Calculated properties

| Formula | Space group | Theory | Remark | Lattice thermal conductivity along the a axis at 300 K from the Boltzmann transport equation with HSE06 [W/m·K] | Lattice contribution to the thermal conductivity along b at 300 K (Boltzmann transport, HSE06 hybrid functional) [W/m·K] | HSE06 lattice thermal conductivity κ_lat in the c direction at 300 K from the phonon Boltzmann equation [W/m·K] | Tr(κL)/3 of the isotope-pure crystal at 300 K from the phonon Boltzmann equation with HSE06 [W/m·K] | Lattice thermal conductivity along the most conductive direction at 300 K from the Boltzmann transport equation with HSE06 [W/m·K] |
|---|---|---|---|---|---|---|---|---|
| Y2CTe | P6_3/mmc | HSE06 | without scattering by electrons; metallic, and in good metals electrons carry most of the heat; the lattice part leaves out scattering by electrons, so may be too high | 5.17 | 5.17 | 5.94 | 5.52 | 5.94 |
| Li3CrV2O6 | C2/m | HSE06 | without scattering by spins | 7.92 | 13.42 | 6.63 | 9.82 | 13.42 |